Calculated properties

compound & space group & functional & remark & result \\
\hline
monoclinic La$_2$NiGa$_3$ intermetallic & No. 8 & r2SCAN meta-GGA & - & energy above hull 86 meV/atom; cohesive energy 4.14 eV/atom; states at Fermi level 0.67 per eV per atom; unenhanced Sommerfeld coefficient 9.48 mJ/(mol K²); density 7.04 g/cm³ \\
rhombohedral tantalum chromium germanide (Ta$_2$Cr$_3$Ge) & No. 166 & r2SCAN meta-GGA & - & energy above hull 64 meV/atom; cohesive energy 5.17 eV/atom; states at Fermi level 0.30 per eV per atom; unenhanced Sommerfeld coefficient 4.20 mJ/(mol K²); density 11.75 g/cm³; formation energy with spin-orbit coupling -0.134 eV/atom \\
TaNbPtAu & P4mm & r2SCAN meta-GGA & - & energy above hull 73 meV/atom; cohesive energy 6.25 eV/atom; states at Fermi level 1.03 per eV per atom; unenhanced Sommerfeld coefficient 9.68 mJ/(mol K²); density 16.08 g/cm³; formation energy with spin-orbit coupling -0.389 eV/atom \\
SrMg2Ag2 & I4/mmm & r2SCAN meta-GGA & - & energy above hull 56 meV/atom; cohesive energy 2.36 eV/atom; states at Fermi level 0.52 per eV per atom; unenhanced Sommerfeld coefficient 6.10 mJ/(mol K²); density 4.64 g/cm³ \\
trigonal Ti$_5$Co$_7$ intermetallic & No. 164 & r2SCAN meta-GGA & - & energy above hull 130 meV/atom; cohesive energy 4.92 eV/atom; states at Fermi level 0.97 per eV per atom; unenhanced Sommerfeld coefficient 27.4 mJ/(mol K²); density 7.03 g/cm³ \\
monoclinic Y$_2$Co$_2$AlSn$_3$ intermetallic & No. 8 & r2SCAN meta-GGA & - & energy above hull 135 meV/atom; cohesive energy 4.34 eV/atom; states at Fermi level 0.29 per eV per atom; unenhanced Sommerfeld coefficient 5.44 mJ/(mol K²); density 7.19 g/cm³; formation energy with spin-orbit coupling -0.453 eV/atom \\
CrSb2F & I4/mmm & r2SCAN meta-GGA & - & energy above hull 594 meV/atom; cohesive energy 2.85 eV/atom; states at Fermi level 0.22 per eV per atom; unenhanced Sommerfeld coefficient 2.04 mJ/(mol K²); density 7.15 g/cm³; formation energy with spin-orbit coupling -0.491 eV/atom \\
rhombohedral MnCo$_2$NiGa$_4$ intermetallic & No. 166 & r2SCAN meta-GGA & - & energy above hull 102 meV/atom; cohesive energy 3.77 eV/atom; states at Fermi level 0.30 per eV per atom; unenhanced Sommerfeld coefficient 5.60 mJ/(mol K²); density 8.54 g/cm³ \\
orthorhombic copper platinum rhodium oxide (CuPt$_2$RhO$_6$) & No. 65 & r2SCAN meta-GGA & - & energy above hull 81 meV/atom; cohesive energy 4.44 eV/atom; states at Fermi level 0.35 per eV per atom; unenhanced Sommerfeld coefficient 8.3 mJ/(mol K²); density 9.77 g/cm³; formation energy with spin-orbit coupling -0.680 eV/atom \\
monoclinic Sr$_2$Ca$_3$Zn$_4$ intermetallic & No. 14 & r2SCAN meta-GGA & - & energy above hull 26 meV/atom; cohesive energy 1.94 eV/atom; states at Fermi level 0.94 per eV per atom; unenhanced Sommerfeld coefficient 19.80 mJ/(mol K²); density 3.40 g/cm³ \\
orthorhombic niobium vanadium boride (Nb$_3$V$_2$B$_6$) & No. 65 & r2SCAN meta-GGA & - & energy above hull 43 meV/atom; cohesive energy 6.80 eV/atom; states at Fermi level 0.31 per eV per atom; unenhanced Sommerfeld coefficient 8.0 mJ/(mol K²); density 6.73 g/cm³ \\
tetragonal V$_4$MoPt$_5$ intermetallic & No. 123 & r2SCAN meta-GGA & - & energy above hull 44 meV/atom; cohesive energy 5.84 eV/atom; states at Fermi level 0.80 per eV per atom; unenhanced Sommerfeld coefficient 18.9 mJ/(mol K²); density 14.67 g/cm³; formation energy with spin-orbit coupling -0.564 eV/atom \\
monoclinic La$_6$As$_2$Te$_3$S & No. 12 & r2SCAN+rVV10 & - & energy above hull 6 meV/atom; cohesive energy 5.49 eV/atom; states at Fermi level 0.39 per eV per atom; unenhanced Sommerfeld coefficient 11.0 mJ/(mol K²); density 6.28 g/cm³; formation energy with spin-orbit coupling -1.981 eV/atom \\
cubic YHfRu$_2$ intermetallic & No. 225 & r2SCAN meta-GGA & - & energy above hull 52 meV/atom; cohesive energy 6.32 eV/atom; states at Fermi level 0.40 per eV per atom; unenhanced Sommerfeld coefficient 3.76 mJ/(mol K²); density 10.82 g/cm³; formation energy with spin-orbit coupling -0.555 eV/atom \\
tetragonal La$_8$Sb$_5$As & No. 82 & r2SCAN+rVV10 & - & energy above hull 18 meV/atom; cohesive energy 5.00 eV/atom; states at Fermi level 1.11 per eV per atom; unenhanced Sommerfeld coefficient 36.5 mJ/(mol K²); density 6.75 g/cm³; formation energy with spin-orbit coupling -1.367 eV/atom \\
Sr2GaGe & Amm2 & r2SCAN meta-GGA & - & energy above hull 15 meV/atom; cohesive energy 3.22 eV/atom; states at Fermi level 0.34 per eV per atom; unenhanced Sommerfeld coefficient 3.20 mJ/(mol K²); density 4.42 g/cm³ \\
hexagonal SrGaAl intermetallic & No. 187 & r2SCAN meta-GGA & - & energy above hull 0.0 meV/atom; cohesive energy 3.20 eV/atom; states at Fermi level 0.43 per eV per atom; unenhanced Sommerfeld coefficient 3.00 mJ/(mol K²); density 3.81 g/cm³ \\
monoclinic La$_2$Ge$_2$Si & No. 12 & r2SCAN meta-GGA & - & energy above hull 38 meV/atom; cohesive energy 4.87 eV/atom; states at Fermi level 0.45 per eV per atom; unenhanced Sommerfeld coefficient 5.25 mJ/(mol K²); density 6.06 g/cm³ \\
monoclinic gold indium arsenide (AuInAs$_2$) & No. 10 & r2SCAN meta-GGA & - & energy above hull 132 meV/atom; cohesive energy 2.97 eV/atom; states at Fermi level 0.38 per eV per atom; unenhanced Sommerfeld coefficient 3.56 mJ/(mol K²); density 8.55 g/cm³; formation energy with spin-orbit coupling -0.092 eV/atom \\
orthorhombic yttrium molybdenum boride (YMo$_2$B$_6$) & No. 71 & r2SCAN meta-GGA & - & energy above hull 82 meV/atom; cohesive energy 6.36 eV/atom; states at Fermi level 0.24 per eV per atom; unenhanced Sommerfeld coefficient 5.04 mJ/(mol K²); density 6.17 g/cm³ \\
monoclinic Mg$_8$Rh$_2$Ir intermetallic & No. 12 & r2SCAN meta-GGA & - & energy above hull 30 meV/atom; cohesive energy 3.22 eV/atom; states at Fermi level 0.31 per eV per atom; unenhanced Sommerfeld coefficient 8.0 mJ/(mol K²); density 5.22 g/cm³; formation energy with spin-orbit coupling -0.333 eV/atom \\
hexagonal LaCuIn intermetallic & No. 189 & r2SCAN meta-GGA & - & energy above hull 0.0 meV/atom; cohesive energy 3.87 eV/atom; states at Fermi level 0.55 per eV per atom; unenhanced Sommerfeld coefficient 3.90 mJ/(mol K²); density 7.47 g/cm³ \\
tetragonal Ta$_4$NbMn intermetallic & No. 123 & r2SCAN meta-GGA & - & energy above hull 46 meV/atom; cohesive energy 6.92 eV/atom; states at Fermi level 0.82 per eV per atom; unenhanced Sommerfeld coefficient 11.52 mJ/(mol K²); density 14.42 g/cm³; formation energy with spin-orbit coupling -0.010 eV/atom \\
monoclinic Au$_4$Zn$_2$Sn$_3$ intermetallic & No. 12 & r2SCAN meta-GGA & - & energy above hull 104 meV/atom; cohesive energy 3.00 eV/atom; states at Fermi level 0.33 per eV per atom; unenhanced Sommerfeld coefficient 7.11 mJ/(mol K²); density 11.24 g/cm³; formation energy with spin-orbit coupling -0.067 eV/atom \\
B2 MgAu & Pm-3m & r2SCAN meta-GGA & - & energy above hull 0.0 meV/atom; cohesive energy 3.18 eV/atom; states at Fermi level 0.27 per eV per atom; unenhanced Sommerfeld coefficient 1.26 mJ/(mol K²); density 10.5 g/cm³; formation energy with spin-orbit coupling -0.618 eV/atom \\
V2Rh6Pt & C2/m & r2SCAN meta-GGA & - & energy above hull 77 meV/atom; cohesive energy 5.62 eV/atom; states at Fermi level 1.08 per eV per atom; unenhanced Sommerfeld coefficient 22.86 mJ/(mol K²); density 12.32 g/cm³; formation energy with spin-orbit coupling -0.328 eV/atom \\
monoclinic Pd$_8$GaBi$_2$ intermetallic & No. 12 & r2SCAN meta-GGA & - & energy above hull 41 meV/atom; cohesive energy 3.96 eV/atom; states at Fermi level 0.35 per eV per atom; unenhanced Sommerfeld coefficient 9.2 mJ/(mol K²); density 11.92 g/cm³; formation energy with spin-orbit coupling -0.272 eV/atom \\
orthorhombic PrZn$_2$ intermetallic & No. 74 & r2SCAN meta-GGA & - & energy above hull 0.0 meV/atom; states at Fermi level 0.82 per eV per atom; unenhanced Sommerfeld coefficient 5.79 mJ/(mol K²); density 6.99 g/cm³ \\
Fe2CoRh8 & C2/m & r2SCAN meta-GGA & - & energy above hull 57 meV/atom; cohesive energy 5.27 eV/atom; states at Fermi level 0.99 per eV per atom; unenhanced Sommerfeld coefficient 25.6 mJ/(mol K²); density 11.24 g/cm³ \\
orthorhombic CaAu$_2$Ga intermetallic & No. 62 & r2SCAN meta-GGA & - & energy above hull 0.0 meV/atom; cohesive energy 3.62 eV/atom; states at Fermi level 0.27 per eV per atom; unenhanced Sommerfeld coefficient 2.56 mJ/(mol K²); density 10.29 g/cm³; formation energy with spin-orbit coupling -0.695 eV/atom \\
tetragonal La$_2$Bi$_2$OS$_4$F & No. 115 & r2SCAN meta-GGA & - & energy above hull 56 meV/atom; cohesive energy 4.82 eV/atom; states at Fermi level 0.26 per eV per atom; unenhanced Sommerfeld coefficient 6.1 mJ/(mol K²); density 6.46 g/cm³; formation energy with spin-orbit coupling -2.004 eV/atom \\
orthorhombic HoNiSn intermetallic & No. 62 & r2SCAN meta-GGA & 4f levels left out & energy above hull 0.0 meV/atom; states at Fermi level 0.52 per eV per atom; unenhanced Sommerfeld coefficient 3.69 mJ/(mol K²); density 9.54 g/cm³; formation energy with spin-orbit coupling -0.712 eV/atom \\